DFT results

At the r2SCAN meta-GGA level, PdCu5Au6 (space group Immm) shows an unscreened free-carrier plasma energy ħω_p of 7.40 eV, a lowest bare plasma energy over all polarisations of 7.16 eV, a plasmonic figure of merit −ε′/ε″ at 633 nm of 0.88, a solar absorptance α_s (opaque) of 26 %, a luminous transmittance T_lum for a 10 nm thin film of 37 % and a width of the photon-energy range with hyperbolic dispersion of 0.00 eV. At the r2SCAN+rVV10 level, Sn3Se4 (space group C2/m) shows an unscreened free-carrier plasma energy ħω_p of 2.91 eV, a lowest bare plasma energy over all polarisations of 2.52 eV, a position of the lowest plasmon resonance of 15.88 eV, a solar absorptance α_s (opaque) of 60 %, a luminous transmittance T_lum for a 10 nm thin film of 36 % and a width of the photon-energy range with hyperbolic dispersion of 0.00 eV. According to r2SCAN meta-GGA, Y5RuPd2 (space group Pbam) has an unscreened free-carrier plasma energy ħω_p of 2.09 eV, a lowest bare plasma energy over all polarisations of 1.69 eV, a position of the lowest plasmon resonance of 11.28 eV, a plasmonic figure of merit −ε′/ε″ at 633 nm of 0.04, a solar absorptance α_s (opaque) of 44 % and a luminous transmittance T_lum for a 10 nm thin film of 31 %. At the r2SCAN meta-GGA level, ordered AgGa0.5Al0.5 (space group Pmm2) shows an unscreened free-carrier plasma energy ħω_p of 6.84 eV, a lowest bare plasma energy over all polarisations of 6.36 eV, a position of the lowest plasmon resonance of 10.84 eV, a plasmonic figure of merit −ε′/ε″ at 633 nm of 0.88, a solar absorptance α_s (opaque) of 25 % and a luminous transmittance T_lum for a 10 nm thin film of 16 %. At the r2SCAN meta-GGA level, BaSrIr2N2 (space group P-4m2) shows an unscreened free-carrier plasma energy ħω_p of 5.31 eV, a lowest bare plasma energy over all polarisations of 1.69 eV, a plasmonic figure of merit −ε′/ε″ at 633 nm of 0.52, a solar absorptance α_s (opaque) of 44 % and a width of the photon-energy range with hyperbolic dispersion of 0.57 eV. According to r2SCAN meta-GGA, Sc6IrAg5 (space group Immm) has an unscreened free-carrier plasma energy ħω_p of 4.20 eV, a lowest bare plasma energy over all polarisations of 3.53 eV, a position of the lowest plasmon resonance of 11.43 eV, a plasmonic figure of merit −ε′/ε″ at 633 nm of 0.35, a solar absorptance α_s (opaque) of 42 % and a luminous transmittance T_lum for a 10 nm thin film of 49 %. According to r2SCAN meta-GGA, Heusler Ni2NbGa (space group Fm-3m) has an unscreened free-carrier plasma energy ħω_p of 3.94 eV, a position of the lowest plasmon resonance of 16.87 eV, a solar absorptance α_s (opaque) of 49 %, a luminous transmittance T_lum for a 10 nm thin film of 21 % and a mean imaginary part of the interband dielectric function from 800 to 2500 nm of 25. According to r2SCAN meta-GGA, Pt6InGe (space group P4/mmm) has an unscreened free-carrier plasma energy ħω_p of 2.98 eV, a position of the lowest plasmon resonance of 20.48 eV, a solar absorptance α_s (opaque) of 40 %, a luminous transmittance T_lum for a 10 nm thin film of 10 %, a width of the photon-energy range with hyperbolic dispersion of 0.00 eV and a mean imaginary part of the interband dielectric function from 800 to 2500 nm of 26. At the r2SCAN meta-GGA level, Ti3CoIr2 (space group P4/mmm) shows an unscreened free-carrier plasma energy ħω_p of 3.91 eV, a lowest bare plasma energy over all polarisations of 3.45 eV, a position of the lowest plasmon resonance of 13.96 eV, a solar absorptance α_s (opaque) of 45 %, a luminous transmittance T_lum for a 10 nm thin film of 18 % and a width of the photon-energy range with hyperbolic dispersion of 0.00 eV. At the r2SCAN meta-GGA level, SrAg2InGa (space group Imm2) shows an unscreened free-carrier plasma energy ħω_p of 5.20 eV, a lowest bare plasma energy over all polarisations of 4.86 eV, a position of the lowest plasmon resonance of 9.78 eV, a plasmonic figure of merit −ε′/ε″ at 633 nm of 0.30, a solar absorptance α_s (opaque) of 36 % and a luminous transmittance T_lum for a 10 nm thin film of 23 %. At the r2SCAN meta-GGA level, Pd4Ag3 (space group I4/mmm) shows an unscreened free-carrier plasma energy ħω_p of 6.01 eV, a lowest bare plasma energy over all polarisations of 5.53 eV, a plasmonic figure of merit −ε′/ε″ at 633 nm of 0.52, a solar absorptance α_s (opaque) of 32 %, a luminous transmittance T_lum for a 10 nm thin film of 27 % and a width of the photon-energy range with hyperbolic dispersion of 0.00 eV. According to r2SCAN meta-GGA, Hf2NiN (space group Cmcm) has an unscreened free-carrier plasma energy ħω_p of 4.66 eV, a lowest bare plasma energy over all polarisations of 2.18 eV, a position of the lowest plasmon resonance of 17.47 eV, a plasmonic figure of merit −ε′/ε″ at 633 nm of 0.03, a solar absorptance α_s (opaque) of 41 % and a luminous transmittance T_lum for a 10 nm thin film of 28 %. At the r2SCAN meta-GGA level, La2Rh2Au (space group P4/mbm) shows an unscreened free-carrier plasma energy ħω_p of 3.36 eV, a lowest bare plasma energy over all polarisations of 3.24 eV, a position of the lowest plasmon resonance of 11.09 eV, a solar absorptance α_s (opaque) of 44 %, a luminous transmittance T_lum for a 10 nm thin film of 21 % and a width of the photon-energy range with hyperbolic dispersion of 0.00 eV. At the r2SCAN meta-GGA level, Zr2Se (space group P6_3/mmc) shows an unscreened free-carrier plasma energy ħω_p of 1.85 eV, a lowest bare plasma energy over all polarisations of 1.53 eV, a position of the lowest plasmon resonance of 9.19 eV, a solar absorptance α_s (opaque) of 52 %, a luminous transmittance T_lum for a 10 nm thin film of 23 % and a width of the photon-energy range with hyperbolic dispersion of 0.00 eV. At the r2SCAN meta-GGA level, ZrNb2Ga (space group Cmcm) shows an unscreened free-carrier plasma energy ħω_p of 4.17 eV, a lowest bare plasma energy over all polarisations of 2.73 eV, a position of the lowest plasmon resonance of 18.43 eV, a plasmonic figure of merit −ε′/ε″ at 633 nm of 0.15, a solar absorptance α_s (opaque) of 38 % and a luminous transmittance T_lum for a 10 nm thin film of 22 %. At the r2SCAN meta-GGA level, BaIr2In8 (space group C2/m) shows an unscreened free-carrier plasma energy ħω_p of 2.63 eV, a lowest bare plasma energy over all polarisations of 2.32 eV, a position of the lowest plasmon resonance of 11.44 eV, a plasmonic figure of merit −ε′/ε″ at 633 nm of 0.00, a solar absorptance α_s (opaque) of 43 % and a luminous transmittance T_lum for a 10 nm thin film of 21 %. At the r2SCAN meta-GGA level, Y2Cu3AlGe4 (space group P-4m2) shows an unscreened free-carrier plasma energy ħω_p of 2.87 eV, a lowest bare plasma energy over all polarisations of 1.50 eV, a position of the lowest plasmon resonance of 15.43 eV, a solar absorptance α_s (opaque) of 43 %, a luminous transmittance T_lum for a 10 nm thin film of 20 % and a width of the photon-energy range with hyperbolic dispersion of 0.00 eV. According to r2SCAN meta-GGA, ScZrAu2Zn2 (space group P-3m1) has an unscreened free-carrier plasma energy ħω_p of 4.78 eV, a lowest bare plasma energy over all polarisations of 4.26 eV, a position of the lowest plasmon resonance of 12.74 eV, a plasmonic figure of merit −ε′/ε″ at 633 nm of 0.07, a solar absorptance α_s (opaque) of 41 % and a luminous transmittance T_lum for a 10 nm thin film of 27 %. At the r2SCAN meta-GGA level, Zr4InAlN2 (space group P-6m2) shows an unscreened free-carrier plasma energy ħω_p of 3.62 eV, a lowest bare plasma energy over all polarisations of 2.62 eV, a position of the lowest plasmon resonance of 14.64 eV, a solar absorptance α_s (opaque) of 46 %, a luminous transmittance T_lum for a 10 nm thin film of 20 % and a width of the photon-energy range with hyperbolic dispersion of 0.00 eV. According to r2SCAN meta-GGA, Fe3Co2 (space group I4/mmm) has an unscreened free-carrier plasma energy ħω_p of 6.82 eV, a lowest bare plasma energy over all polarisations of 6.64 eV, a position of the lowest plasmon resonance of 6.87 eV, a plasmonic figure of merit −ε′/ε″ at 633 nm of 0.12, a solar absorptance α_s (opaque) of 38 % and a luminous transmittance T_lum for a 10 nm thin film of 26 %. According to r2SCAN meta-GGA, ScAl (space group Pbam) has an unscreened free-carrier plasma energy ħω_p of 3.22 eV, a lowest bare plasma energy over all polarisations of 2.92 eV, a position of the lowest plasmon resonance of 14.29 eV, a plasmonic figure of merit −ε′/ε″ at 633 nm of 0.01, a solar absorptance α_s (opaque) of 43 % and a luminous transmittance T_lum for a 10 nm thin film of 22 %. At the r2SCAN meta-GGA level, La2RhGa3 (space group Cm) shows an unscreened free-carrier plasma energy ħω_p of 3.10 eV, a lowest bare plasma energy over all polarisations of 2.28 eV, a position of the lowest plasmon resonance of 13.09 eV, a plasmonic figure of merit −ε′/ε″ at 633 nm of 0.08, a solar absorptance α_s (opaque) of 41 % and a luminous transmittance T_lum for a 10 nm thin film of 25 %. According to r2SCAN meta-GGA, antiperovskite Fe3SnC has an unscreened free-carrier plasma energy ħω_p of 2.15 eV, a solar absorptance α_s (opaque) of 50 %, a luminous transmittance T_lum for a 10 nm thin film of 27 % and a mean imaginary part of the interband dielectric function from 800 to 2500 nm of 29. According to r2SCAN meta-GGA, Ti2CrAu (space group P4/mmm) has an unscreened free-carrier plasma energy ħω_p of 4.56 eV, a lowest bare plasma energy over all polarisations of 4.32 eV, a position of the lowest plasmon resonance of 13.73 eV, a solar absorptance α_s (opaque) of 43 %, a luminous transmittance T_lum for a 10 nm thin film of 19 % and a width of the photon-energy range with hyperbolic dispersion of 0.00 eV.